First-principles data

formula  space group  system  theory  result  measured
CaCrO4  I41/a  -  DFT-r2SCAN  net magnetization 0.00 μB per atom  -
SrGaSnH  P3m1, No. 156  under biaxial strain of +0.8% in the (0001) plane  HSE06@PBE  computed E_gap 0.93 eV  -
ReNi₂Ir  Pmmn, No. 59  -  DFT-r2SCAN  bulk modulus K 308 GPa  -
cesium telluride (Cs₂Te)  Pnma, No. 62  -  DFT-HSE06  computed smallest direct band-gap energy Eg,dir 2.56 eV  band gap 3.3 eV
rock-salt ScBi  Fm-3m  -  PET-OMAD-S (machine-learned potential)  atomic volume 26.1 Å³ per atom  -
Ni₃Fe  -  film, in (111) orientation,, thickness ≈ 8 Å, Pd substituted for the outermost Ni  DFT-r2SCAN  maximum spin magnetic moment on a single atom 3.260 μ_B  -
KZnVO4  I-4  -  r2SCAN, of the electrons alone, at long wavelengths  index of refraction 1.705; double refraction 0.005  -
germanium difluoride (GeF₂)  P2₁2₁2₁, No. 19  -  r2SCAN, at 0 K, by one route  spontaneous polarization 0.0 μC/cm²  -
YbRhH₃  Pm3̄m, No. 221  element: Rh  PBEsol, harmonic  lowest non-acoustic phonon frequency at Γ using the PBEsol functional (negative values denote imaginary modes) 106 cm⁻¹; ω_max(Γ) (PBEsol, no NAC) 1280 cm⁻¹; lowest phonon frequency at cell-doubling q-points (PBEsol, negative if imaginary) 68 cm⁻¹; largest imaginary phonon frequency from PBEsol (shown as negative, 0 if none) 0 cm⁻¹; highest phonon frequency calculated with PBEsol 1505 cm⁻¹; mean vibrational frequency calculated with the PBEsol functional 580 cm⁻¹  -
Th₂Pd₃Ge₄  Cmcm, No. 63  -  PBEsol, at 300 K with vibrations  finite-temperature volume V at 300 K (DFT-PBEsol, vibrations included) 19.33 Å³ per atom  -
BeZn₂S₃  P3m1, No. 156  under biaxial strain of +2% in the (101̄0) plane  PET-OMat-S+D3(BJ) (machine-learned potential)  average lattice thermal conductivity at 300 K 17.83 W/(m K); lattice thermal conductivity perpendicular to the c axis at 300 K 19.04 W/(m K); κL along the c axis at 300 K 15.42 W/(m K); average lattice thermal conductivity of the isotopically pure crystal at 300 K 18.88 W/(m K)  -
scandium arsenide (ScAs)  Fm3̄m, No. 225  in the ScP lattice  DFT-r2SCAN  EPC constant λ 0.099; electronic mean free path ℓ at 300 K 36.31 nm  -